r2SCAN and PBEsol+U gives hexagonal V2Ba3O3S4 (P6_3) a highest LO frequency of the IR-active modes of 853 cm^-1. r2SCAN and r2SCAN+rVV10 predicts that tetragonal ZnHgMg2Se4 (I-42m) (remark: signs depend on the cell's orientation) has a linear electro-optic coefficient r63 of 5.25 pm/V and a linear electro-optic coefficient r41 of 3.89 pm/V. HSE06 predicts that tetragonal FeBa2O4 (I4/mmm) has a calculated bandgap energy of 0.00 eV. r2SCAN predicts that NaGdW2O8 (I-4) has a VB effective density of states at room temperature of 2.8e+20 per cm³, a separation of the two highest valence bands in the VBM spin channel of 0.00 eV and an energy spacing ΔE between the α- and β-spin valence-band tops of 0.03 eV. r2SCAN+rVV10 gives the 121Sb Mössbauer parameters of orthorhombic antimony selenide (Fdd2) a Sb isomer shift relative to InSb of -6.15 mm/s, a signed quadrupole coupling constant (QCC) of Sb of 4.52 mm/s, an electric field gradient Vzz at Sb of -10.3 ×10²¹ V/m² and a ηQ(Sb) of 0.11. r2SCAN with spin–orbit coupling gives orthorhombic Ca3SiO (Imma) (remark: The undoped crystal's own electrons and holes change the coefficient by 10 μV/K or more up to 10¹⁸ per cm³ at 600 K and up to 10¹⁹ at 900 K, and the second set's often at heavier doping and lower temperature too. Those values hang on the gap, and on giving electrons and holes the same relaxation time. r2SCAN usually makes a gap too narrow. HSE06 gives these bands a gap of 0.58 eV) a ratio of c-axis electrical conductivity to relaxation time at room temperature without doping of 0.0046 ×10¹⁸ per Ω m s, a ratio of c-axis electrical conductivity to relaxation time at 600 K without doping of 0.27 ×10¹⁸ per Ω m s and a ratio of c-axis electrical conductivity to relaxation time at 900 K without doping of 1.3 ×10¹⁸ per Ω m s. r2SCAN with spin–orbit coupling gives electron carriers in trigonal zinc sulfide (P3m1) a thermopower at 600 K for a doping level of 1e+18 cm⁻³ of -380 μV/K, a thermopower at 600 K for a doping level of 1e+19 cm⁻³ of -192 μV/K and a thermopower at 600 K for a doping level of 1e+20 cm⁻³ of -58 μV/K. HSE06 predicts that mazorite (barium phosphate) has a calculated bandgap energy of 6.99 eV.